Simulation summary

Crystal & Space group & Functional & Result \\
\hline
orthorhombic LuSc$_{3}$Mo$_{2}$N$_{6}$ & No. 21 & r²SCAN & unit cell volume 534.2 Å³; number of formula units Z 4 \\
trigonal SrAg$_{2}$Te$_{2}$ & No. 164 & HSE & unit cell volume 148.1 Å³; number of atoms in the cell 5 \\
cubic ZrTaF$_{6}$ & No. 225 & GGA-PBE & unit-cell volume 583.3 Å³; number of formula units Z 4 \\
monoclinic Ac$_{2}$HPO$_{2}$ & No. 8 & r²SCAN+D4 & cell volume V 229.9 Å³; number of atoms in the cell 12; volume per atom 19.16 Å³ \\
monoclinic ZrTi$_{2}$O$_{6}$ & No. 5 & MACE-MPA-0 (machine-learned potential) & unit-cell volume (Z = 2) 378.7 Å³ \\
Y2C electride & R-3m & GGA-PBE & volume of the unit cell (hexagonal axes, Z = 3) 206.2 Å³ \\
orthorhombic P$_{3}$O$_{7}$ & No. 62 & r²SCAN+rVV10 & cell volume V 925.6 Å³; number of atoms in the cell 80 \\
cubic Si$_{8}$Ge$_{7}$C & No. 216 & GFN1-xTB (tight binding) & unit cell volume 1363 Å³; number of formula units Z 4 \\
tetragonal Ti$_{3}$NbW$_{2}$Al$_{2}$ & No. 107 & r²SCAN & unit cell volume (16 atoms) 260.6 Å³ \\
tetragonal CuAg$_{2}$VTe$_{4}$ & No. 111 & DFT-LDA & volume of the conventional unit cell (8 atoms) 215.6 Å³ \\
monoclinic ScBiS$_{3}$ & No. 11 & GGA-PBEsol & cell volume (Z = 2) 248.6 Å³; volume per atom 24.86 Å³ \\
rhombohedral CsTlPb$_{2}$F$_{6}$ & No. 146 & SevenNet-0 (machine-learned potential) & unit cell volume (hexagonal axes, 30 atoms) 676.5 Å³ \\
tetragonal strontium zirconate & - & rigid-ion Morse (force field) & unit cell volume 282.4 Å³; number of atoms in the cell 20 \\
monoclinic Ta$_{5}$S$_{8}$ & No. 12 & r²SCAN & conventional cell volume (26 atoms) 481.9 Å³ \\
triclinic C$_{21}$H$_{36}$O$_{8}$ & No. 1 & r²SCAN+rVV10 & cell volume V 516.8 Å³; number of formula units Z 1; volume per atom 7.950 Å³ \\
monoclinic Ga$_{3}$AlPSb$_{3}$ & No. 8 & PET-OMat-S (machine-learned potential) & cell volume V 440.6 Å³; number of formula units Z 2 \\